Computed values

Calculations on TaRuN₂ [P6̄m2] with DFT (PBEsol) yield a volume of the conventional unit cell of 41.49 Å³, a number of atoms in the cell of 4 and a volume per atom of 10.37 Å³.

With PET-OMAD-S (machine-learned potential), we obtain for SrAuAl₂Ge [I4mm] a unit-cell volume of 205.2 Å³ and a number of atoms in the cell of 10.

With r2SCAN meta-GGA, we obtain for RbZn₂BO₃Cl₂ [R32] a unit cell volume (hexagonal axes, 27 atoms) of 586.1 Å³.

With PET-OMat-S (machine-learned potential), we obtain for Nb₅Mo₄Co [P4/mmm] a unit cell volume of 165.0 Å³, a number of atoms in the cell of 10 and a volume per atom of 16.50 Å³.

Calculations on Zr₂TiSi₂ [P4/mbm] with PET-OMAD-S (machine-learned potential) yield a volume of the unit cell (10 atoms) of 172.3 Å³.

With HSE06+D3, we obtain for LuOI [P4/nmm] a volume of the conventional unit cell of 130.1 Å³ and a number of atoms in the cell of 6.

With MACE-MPA-0 (machine-learned potential), we obtain for CoAg₃Zn₄ [P4/mmm] a cell volume V (Z = 1) of 120.4 Å³ and a volume per atom of 15.06 Å³.

Calculations on YbIn₂Sb₂ [P3̄m1] with MACE-MPA-0 (machine-learned potential) yield a cell volume V (Z = 1) of 157.8 Å³.

Calculations on Ag₂HgSnS₄ [I4̄2m] with r2SCAN meta-GGA yield a unit cell volume (Z = 2) of 395.7 Å³ and a volume per atom of 24.73 Å³.

With vdW-DF-cx, we obtain for hexagonal close-packed Mg a unit cell volume of 45.76 Å³, a number of atoms in the cell of 2 and a volume per atom of 22.88 Å³.

With r2SCAN meta-GGA, we obtain for Zr₃Ag₂Zn [P4/mmm] a volume of the conventional unit cell of 117.5 Å³ and a number of atoms in the cell of 6.

With MACE-MPA-0 (machine-learned potential), we obtain for LiPS₂ [P3̄m1] a volume of the unit cell (4 atoms) of 67.89 Å³.

Calculations on U3Si [I4/mcm] with DFT-LDA yield a cell volume V of 289.1 Å³ and a number of formula units Z of 4.

Calculations on Cu₅ZnSb [P4/mmm] with r2SCAN meta-GGA yield a unit-cell volume of 99.33 Å³ and a number of atoms in the cell of 7.

With PET-MAD-S 1.6 (machine-learned potential), we obtain for Fr₂AsOF₅ [I4mm] a unit-cell volume (Z = 2) of 380.2 Å³ and a volume per atom of 21.12 Å³.

Calculations on ZrTiFe₂H₂ [C2/m] with r2SCAN meta-GGA (remark: doubtful: the cells may be in different spin or electronic states, so their differences needn't come from the stated change) yield a unit cell volume of 245.9 Å³, a number of formula units Z of 4 and a volume per atom of 10.24 Å³.

Calculations on Ni₃AgSn₃ [Cm] with DFT (PBEsol) yield a unit cell volume (Z = 2) of 235.6 Å³ and a volume per atom of 16.83 Å³.

With HSEsol, we obtain for Ag₄Au₅Zn [P2/m] a unit cell volume (Z = 1) of 165.6 Å³ and a volume per atom of 16.56 Å³.

Calculations on ZnSeO₃ [Pnma] with r²SCAN+rVV10 yield a conventional cell volume of 225.4 Å³, a number of atoms in the cell of 20 and a volume per atom of 11.27 Å³.

Calculations on Y₂Sc₂ZrP₃ [P2₁/c] with r2SCAN meta-GGA yield a volume of the conventional unit cell of 646.4 Å³ and a number of atoms in the cell of 32.

With SevenNet-0 (machine-learned potential), we obtain for GaSn [R3̄m] (remark: doubtful: it relaxed to a cell whose proportions differ from the given one's by over 8%) a cell volume (hexagonal axes) of 145.6 Å³ and a number of atoms in the cell of 6.

Calculations on YSc₂Pd₃ [P4/mmm] with DFT (PBEsol) yield a unit cell volume (6 atoms) of 110.9 Å³.

Calculations on Li4CaP2 [R-3m] with r2SCAN meta-GGA yield a conventional cell volume (hexagonal axes) of 347.8 Å³ and a number of atoms in the cell of 21.

Calculations on Li3Ca2Cl7 [P-1] with r²SCAN+rVV10 yield a unit-cell volume (12 atoms) of 271.1 Å³.